Computed values

Q: What does r2SCAN give for a neutral F(i) center in Zn8SeTe7 [Cm, No. 8] (32-atom simulation cell)?
A: The maximum host-atom displacement Δr_max is 0.386 Å.

Task: estimate the r2SCAN result for a neutral B(i) center in Ti2W [I4/mmm, No. 139] (27-atom simulation cell).
Answer: maximum host-atom displacement Δr_max 0.463 Å

Q: What does r2SCAN give for a neutral O(i) center in Ti2CdC MAX phase (32-atom simulation cell)?
A: The maximum host-atom displacement Δr_max is 0.509 Å.